Formula; observed; Method; Polycrystalline Poisson's ratio ν; C11 [GPa]; C33 [GPa]; C44 [GPa]
bcc Na; Poisson's ratio = 0.34 (bcc, 298 K), C11 = 7.32 GPa (single crystal, 298 K), C44 = 4.2 GPa (bcc); r2SCAN; 0.318; 9.4; 9.4; 6.5